{"compound": "RbAg2F5", "space_group": "C2/c", "method": "r2SCAN", "hole mass along the b-axis [m_e]": 3.5, "mh* at 19° from [101] [m_e]": 5.4, "mh* at 8° from [10−1] [m_e]": 16}